Calculated properties

Formula; Space group; Method; Highest LO frequency of the IR-active modes [cm^-1]
monoclinic Ca2SnVO6; P2_1/c, No. 14; r2SCAN+U and HSE06; 771